DFT results

Q: What does r2SCAN+rVV10 give for rhombohedral LaAlO₃(10-14) grown on cubic La₂Hf₂O₇(110)?
A: The separation work is 1.05 J m-2, the shortest film–substrate distance is 2.04 Å and the interface dipole is 0.606 eV.

Q: What does r2SCAN+rVV10 give for Td-TaIrTe₄(001) grown on tetragonal TaP(101)?
A: The separation work is 0.686 J m-2, the shortest film–substrate distance is 2.71 Å and the contact potential is -0.109 eV.

Task: estimate the r2SCAN+rVV10 result for Pmc21 AlGaN2(010) [wurtzite (10-10)] on I4/mmm Ba4As2O(001).
Answer: separation work 1.65 J m-2, shortest film–substrate distance 2.48 Å and interface dipole 1.97 eV

Task: estimate the r2SCAN+rVV10 result for orthorhombic inverse perovskite Sr₃SiO(100) grown on rhombohedral ZnTiO₃(10-14).
Answer: separation work 1.45 J m-2 and shortest film–substrate distance 2.31 Å

Q: What does r2SCAN+rVV10 give for B2 NdZn(111) grown on hexagonal Co(0001)?
A: The separation work is 3.15 J m-2, the shortest film–substrate distance is 2.48 Å and the contact potential is -1.08 eV.

Task: estimate the r2SCAN+rVV10 result for P213 RuSi(110) on F-43m ZnS(110).
Answer: separation work 1.18 J m-2, shortest film–substrate distance 2.12 Å and interface dipole 0.331 eV

Task: estimate the r2SCAN+rVV10 result for hexagonal YGa₂(11-20) grown on orthorhombic SrCaSi(001) (remark: this method failed a lab check: work of separation).
Answer: separation work 1.54 J m-2

Q: What does r2SCAN+rVV10 give for α-CaF₂(110) grown on orthorhombic GdScO₃(100)?
A: The separation work is 1.25 J m-2, the shortest film–substrate distance is 2.24 Å and the interface dipole is -1.57 eV.

Task: estimate the r2SCAN+rVV10 result for hexagonal Hf₃Al₃C₅(0001) grown on tetragonal MnF₂(101) (remark: this method failed a lab check: work of separation).
Answer: separation work 2.08 J m-2

Q: What does r2SCAN+rVV10 give for monoclinic HfO₂(10-1) grown on orthorhombic ScAlN₂(110) [wurtzite (10-10)]?
A: The separation work is 2.78 J m-2, the shortest film–substrate distance is 1.88 Å and the interface dipole is 0.856 eV.

Task: estimate the r2SCAN+rVV10 result for tetragonal Zr₅Te₄(110) grown on tetragonal PtS(110) (remark: this method failed a lab check: work of separation).
Answer: separation work 1.72 J m-2

Task: estimate the r2SCAN+rVV10 result for TiO₂(101) [I4₁/amd] grown on trigonal SrSb₂O₆(10-11).
Answer: separation work 1.89 J m-2, shortest film–substrate distance 1.94 Å and interface dipole 0.518 eV

Q: What does r2SCAN+rVV10 give for cubic InAs(110) grown on monoclinic ScNbO₄(110)?
A: The separation work is 0.47 J m-2, the shortest film–substrate distance is 2.10 Å and the interface dipole is 0.52 eV.

Q: What does r2SCAN+rVV10 give for body-centered cubic Ta(110) grown on rhombohedral YOF(0001) (remark: this method failed a lab check: work of separation)?
A: The separation work is 0.603 J m-2.

Q: What does r2SCAN+rVV10 give for R-3m KHoS2(10-14) on P4mm BaTiO3(110), fit 2?
A: The separation work is 1.04 J m-2, the shortest film–substrate distance is 2.18 Å and the interface dipole is 0.659 eV.

Task: estimate the r2SCAN+rVV10 result for orthorhombic LaYO₃(001) grown on cubic Rb₂Te(110).
Answer: separation work 0.73 J m-2, shortest film–substrate distance 2.64 Å and interface dipole 0.61 eV